[DFT (LDA)] tetragonal NaAg2AsS4 (No. 121): volume of the conventional unit cell = 353.3 Å³, number of formula units Z = 2
[hybrid DFT (HSE06)] monoclinic La4NiPd3Zn2 (No. 8): volume of the unit cell = 450.9 Å³, number of formula units Z = 2, volume per atom = 22.54 Å³
[PBE+D3(BJ)] WMoS2Se2 (Pm): unit cell volume = 221.5 Å³, number of formula units Z = 2, volume per atom = 18.46 Å³
[hybrid DFT (HSE06)] cubic Ag3BiSe4 (No. 215): unit cell volume = 228.7 Å³, number of atoms in the cell = 8
[DFT (PBEsol)] tetragonal Cu2Ga4Bi (No. 139): unit-cell volume (28 atoms) = 488.9 Å³
[DFT (PBEsol)] SnGe2C (R3m): volume of the conventional unit cell (hexagonal axes, 12 atoms) = 231.4 Å³
[GFN1-xTB (tight binding)] TaSi4C3Ge2 (P3m1): conventional cell volume = 145.6 Å³, number of formula units Z = 1, volume per atom = 14.56 Å³
[DFT (PBEsol)] orthorhombic TiNbSe4 (No. 65): unit-cell volume (12 atoms) = 267.7 Å³